Simulation summary

With DFT (r2SCAN), we obtain for PuSr3Ba3O8 (space group R-3m) a unit-cell volume (hexagonal axes) of 887.4 Å³, a number of formula units Z of 3 and a volume per atom of 19.72 Å³.
With DFT (r2SCAN), we obtain for CoFeB2 (space group Pmc21) a cell volume V of 62.24 Å³, a number of atoms in the cell of 8 and a volume per atom of 7.780 Å³.
Calculations on Y8Ag2Ga (space group C2/m) with DFT (r2SCAN) yield a volume of the conventional unit cell of 615.8 Å³ and a number of atoms in the cell of 22.
With DFT (PBEsol), we obtain for La3As2Sb (space group P-3m1) a cell volume (6 atoms) of 180.7 Å³.
Calculations on Tl3Mg2PaSe6 (space group C2/m) with r2SCAN+rVV10 yield a volume of the unit cell (24 atoms) of 640.8 Å³.
Calculations on Nb2LiNaO6 (space group R3) with BLYP yield a volume of the conventional unit cell (hexagonal axes) of 365.2 Å³, a number of atoms in the cell of 30 and a volume per atom of 12.17 Å³.
With SevenNet-l3i5 (machine-learned potential), we obtain for GaLaOS2 (space group Pca21) a unit cell volume (Z = 4) of 411.9 Å³.
Calculations on Ga4AsN3 (space group P-43m) with PET-MAD-S 1.6 (machine-learned potential) yield a conventional cell volume (8 atoms) of 110.9 Å³.
With DFT (r2SCAN), we obtain for BaLiSi (space group P63/mmc) a unit cell volume of 174.6 Å³ and a number of atoms in the cell of 6.
Calculations on BaRaBr4 (space group I41/amd) with r2SCAN+rVV10 yield a cell volume (24 atoms) of 932.4 Å³ and a volume per atom of 38.85 Å³.
Calculations on Nb5B2S2 (space group Cmce) with DFT (r2SCAN) yield a conventional cell volume (Z = 4) of 502.2 Å³.
Calculations on AuRb5O2Te (space group P4/mmm) with DFT (PBEsol) yield a conventional cell volume (Z = 1) of 298.1 Å³.
With DFT (r2SCAN), we obtain for Co4FeMn (space group P3m1) a volume of the unit cell of 68.88 Å³ and a number of formula units Z of 1.
Calculations on MoTaTe4 (space group Pmn21) with r2SCAN+D3(BJ) yield a cell volume of 310.1 Å³ and a number of atoms in the cell of 12.
Calculations on Sr3W2O9 (space group R-3m) with MACE-MPA-0+D3(BJ) (machine-learned potential) yield a cell volume V (hexagonal axes, 42 atoms) of 553.3 Å³.
With r2SCAN+rVV10, we obtain for SnSi9 (space group P21) a cell volume of 424.4 Å³ and a number of formula units Z of 2.